Computed values

compound  symmetry  method  result
Co2AuTe4  Fd-3m  r2SCAN  occupation n_3d per Co atom 8.0; band center ε_3d − E_F of occupied Co states -1.70 eV; occupation n_5d per Au atom 9.7; band center ε_5d − E_F of occupied Au states -4.63 eV; occupation n_5s per Te atom 1.8; band center ε_5s − E_F of occupied Te states -11.84 eV
YZnGa  P63/mmc, hexagonal  r2SCAN  occupation n_4d per Y atom 2.2; band center ε_4d − E_F of occupied Y states -2.19 eV; occupation n_3d per Zn atom 9.9; band center ε_3d − E_F of occupied Zn states -7.52 eV; occupation n_4s per Ga atom 1.3; band center ε_4s − E_F of occupied Ga states -6.68 eV
Ca4Mg3Ag  P4/mmm, tetragonal  r2SCAN  occupation n_4d per Ag atom 9.9; band center ε_4d − E_F of occupied Ag states -4.80 eV
CaCoF4  I41/a  r²SCAN+U  occupation n_3d per Co atom 7.1; centre of gravity of the occupied Co 3d states with respect to the top of the valence band -2.09 eV; occupation n_2p per F atom 5.8; centre of gravity of the occupied F 2p states with respect to the top of the valence band -3.48 eV
La4TiO4Se4  C2/m, monoclinic  r2SCAN  occupation n_2p per O atom 4.7; centre of gravity of the occupied O 2p states with respect to the top of the valence band -3.32 eV; occupation n_4p per Se atom 4.7; centre of gravity of the occupied Se 4p states with respect to the top of the valence band -1.48 eV
PbAm2Si2S8  Cc, monoclinic  r2SCAN  occupation n_3p per Si atom 2.2; occupation n_3p per S atom 4.6; centre of gravity of the occupied S 3p states with respect to the top of the valence band -2.39 eV
Ce3NiGe2  Pnma, orthorhombic  r2SCAN  occupation n_4s per Ge atom 1.3; band center ε_4s − E_F of occupied Ge states -8.19 eV; occupation n_4p per Ge atom 3.0; band center ε_4p − E_F of occupied Ge states -1.97 eV
Cs2U3MoO12  R-3m, rhombohedral  r²SCAN+U  occupation n_5p per Cs atom 6.0; centre of gravity of the occupied Cs 5p states with respect to the top of the valence band -8.14 eV; occupation n_6d per U atom 1.7; centre of gravity of the occupied U 6d states with respect to the top of the valence band -4.59 eV; occupation n_5f per U atom 2.4; centre of gravity of the occupied U 5f states with respect to the top of the valence band -3.27 eV
Pd8Ga2Bi  C2/m, monoclinic  r2SCAN  occupation n_4d per Pd atom 9.3; band center ε_4d − E_F of occupied Pd states -2.81 eV; occupation n_4s per Ga atom 1.1; band center ε_4s − E_F of occupied Ga states -7.21 eV; occupation n_4p per Ga atom 2.0; band center ε_4p − E_F of occupied Ga states -3.87 eV
MnPtSbO6  C2/c, monoclinic  r²SCAN+U  occupation n_3d per Mn atom 4.9; centre of gravity of the occupied Mn 3d states with respect to the top of the valence band -4.01 eV; occupation n_5d per Pt atom 7.6; centre of gravity of the occupied Pt 5d states with respect to the top of the valence band -4.08 eV; occupation n_5s per Sb atom 0.7; centre of gravity of the occupied Sb 5s states with respect to the top of the valence band -8.69 eV
Mg2PtAu  P4/mmm, tetragonal  r2SCAN  occupation n_5d per Pt atom 9.4; band center ε_5d − E_F of occupied Pt states -3.20 eV; occupation n_5d per Au atom 9.8; band center ε_5d − E_F of occupied Au states -5.29 eV
LaSc2MgPd4  R-3m  r2SCAN  occupation n_4d per Pd atom 9.4; band center ε_4d − E_F of occupied Pd states -3.51 eV